DFT results

With PBEsol+DMFT, we obtain for Nb2PtPd3 (Pmm2) an electronic heat capacity coefficient γ of 9.030 mJ/(mol K²).
With PBEsol+DMFT, we obtain for Ni2Ga2Sn (P-3m1) (-4.5% biaxial strain in the (0001) plane, other dimensions held) an electronic heat capacity coefficient γ of 2.815 mJ/(mol K²).
Calculations on VPt (P4/nmm) with PBEsol+DMFT yield an electronic heat capacity coefficient γ of 4.708 mJ/(mol K²).
Calculations on Hf3V4N7 (C2/m) with PBEsol+DMFT yield an electronic heat capacity coefficient γ of 13.80 mJ/(mol K²).
Calculations on the (10-10) face of Ni2Si (dinickel silicide) (P-62m) (film 5.5 angstroms in thickness) with PBEsol+DMFT yield an electronic heat capacity coefficient γ of 5.820 mJ/(mol K²).
Calculations on Cr8Ni (C2/m) with PBEsol+DMFT yield an electronic heat capacity coefficient γ of 34.641 mJ/(mol K²).
With PBEsol+DMFT, we obtain for FePb2C6As6 (P-31m) an electronic heat capacity coefficient γ of 25.23 mJ/(mol K²).
With PBEsol+DMFT, we obtain for HfTiSe2Te2 (P3m1) (remark: doubtful: differences from other cells or methods may come from unequal k-meshes, smearings or other settings) an electronic heat capacity coefficient γ of 4.668 mJ/(mol K²).
With PBEsol+DMFT, we obtain for NbV3S8 (Imm2) an electronic heat capacity coefficient γ of 44.81 mJ/(mol K²).
With PBEsol+DMFT, we obtain for Y2Co2In (Immm) an electronic heat capacity coefficient γ of 17.260 mJ/(mol K²).
With PBEsol+DMFT, we obtain for ZrTi2Se6 (R-3) an electronic heat capacity coefficient γ of 1.926 mJ/(mol K²).
Calculations on ZnNiN (P4/mmm) (on the lattice of MgNiN) with PBEsol+DMFT yield an electronic heat capacity coefficient γ of 7.815 mJ/(mol K²).